Simulation summary

DFT-r2SCAN gives CsNa2BO3 in No. 59 an enthalpy of formation of -2.1 eV atom⁻¹. r²SCAN+rVV10 predicts that AgTaTe4 in P-1 has an enthalpy of formation of -0.2 eV atom⁻¹. DFT-r2SCAN predicts that GaAl6Sb4As3 in R3m has an enthalpy of formation of -0.4 eV atom⁻¹. DFT-HSE06 predicts that La4Fe6O15 in No. 8 has an enthalpy of formation of -2.5 eV atom⁻¹.